Crystal & Symmetry & Method & Unit cell volume [Å³] & Number of atoms in the cell & Volume per atom [Å³] \\
\hline
orthorhombic Li$_3$AlSb$_2$ & Cmce & r2SCAN+rVV10 & 1076 & 48 & 22.41 \\